Calculated properties

Ga$_{3}$Mg$_{4}$Zn (space group P4/mmm) was studied in r2SCAN, where its real part ε$_{1}$ of the complex permittivity for 633 nm light equals -25 and its optical dielectric constant (imaginary part, 633 nm) equals 4.7.
Within MACE-MPA-0 (machine-learned potential), Fe2PtMn2Ni2 (space group C2/m) is found to have an average volume per atom of 12.5 A^3/atom.